{"compound": "Nb4CuC2S4", "space_group": "#156", "method": "r2SCAN+rVV10", "unit cell volume (Z = 1) [Å³]": 167.8, "volume per atom [Å³]": 15.25}
{"compound": "Ba2Co3P3", "space_group": "Immm", "method": "MACE-MPA-0 (machine-learned potential)", "unit cell volume (32 atoms) [Å³]": 646.9, "volume per atom [Å³]": 20.21}
{"compound": "orthorhombic VCaO3", "space_group": "#62", "method": "DFT-r2SCAN", "unit cell volume (Z = 4) [Å³]": 213.2}
{"compound": "Tl2MgCaI6", "space_group": "#6", "method": "rVV10", "unit cell volume [Å³]": 393.8, "number of formula units Z": 1}